The (111) face of BaLu2S4 [Pnma] was studied in r²SCAN, where its γ_surf equals 0.85 J/m^2.

The (001) face of BiMoO4 [Pnna] was studied in r²SCAN, where its γ_surf equals 0.58 J/m^2.

The (11-22) face of Nb3V2N6 [P63/mcm] was studied in r²SCAN, where its γ_surf equals 1.96 J/m^2.

Within r²SCAN+SOC, the (100) surface of HfTaGe [P4/nmm] (9.5 Å film) (remark: doubtful: it includes the strain energy of another functional's geometry) is found to have a γ_surf of 2.46 J/m^2.

The (11-24) face of Cs2Au3Br [P-3m1] was studied in r²SCAN+rVV10, where its γ_surf equals 0.43 J/m^2.

The (10-2) face of AgTa2Te4 [Pm] was studied in r²SCAN+rVV10, where its γ_surf equals 0.52 J/m^2.

Within r²SCAN, the (110) surface of Hf3ZrC4 [P4/mmm] (11.6 Å film) is found to have a γ_surf of 1.84 J/m^2.

The (201) surface of Fe13Ge2 [C2/m] was studied in r²SCAN, where its γ_surf equals 2.29 J/m^2.

The (10-14) face of YZnPO [R-3m] was studied in r²SCAN, where its γ_surf equals 0.68 J/m^2.

Within r²SCAN, the (110) face of Cs6TlGaSb4 [P21/m] is found to have a γ_surf of 0.17 J/m^2.

The (103) face of TbReCo [Imma] was studied in r²SCAN, where its γ_surf equals 2.03 J/m^2.

Within r²SCAN, the (111) face of ZrTaRu2 [P4/mmm] is found to have a γ_surf of 1.97 J/m^2.

Within r²SCAN+rVV10, the (011) face of MnFeTe2 [Pmma] is found to have a γ_surf of 0.39 J/m^2.

Within r²SCAN+rVV10, the (311) face of orthorhombic CaBi2Ta2O9 is found to have a γ_surf of 1.24 J/m^2.

Within r²SCAN, the (110) face of TeO2 [Ima2] (O termination above Te) is found to have a γ_surf of 0.42 J/m^2.

The (10-14) face of Cu4Ti3O8 [R-3m] was studied in r²SCAN, where its γ_surf equals 1.17 J/m^2.

The (10-10) face of D019 WCo3 [P63/mmc] was studied in r²SCAN, where its γ_surf equals 2.71 J/m^2.

The (11-21) face of NaCaP [P-62m] was studied in r²SCAN (remark: may be polar), where its γ_surf equals 0.73 J/m^2.

The (001) face of Cr2B [I4/mcm] (spin polarization neglected) was studied in r²SCAN, where its γ_surf equals 3.85 J/m^2.

The (321) face of Ti4Ni4Ge7 [I4/mmm] (spin polarization neglected) was studied in r²SCAN, where its γ_surf equals 1.58 J/m^2.

The (2-21) face of Ca4ZrN4 [P-1] (CaN (out of Ca4ZrN4) termination above Ca3ZrN3 (out of Ca4ZrN4) and Ca4ZrN4) was studied in r²SCAN, where its γ_surf equals 1.51 J/m^2.

Within r²SCAN, the (101) face of Tb5S7 [C2/m] (S termination above S, S and Tb) is found to have a γ_surf of 0.71 J/m^2.

The (01-18) face of ZnGaSbTe [R3m] was studied in r²SCAN+rVV10, where its γ_surf equals 0.56 J/m^2.

The (100) surface of Co2Mn3O8 [Pmn21] (ending in Mn (out of MnO) over O (out of MnO) and O) was studied in r²SCAN+U, where its γ_surf equals 1.87 J/m^2.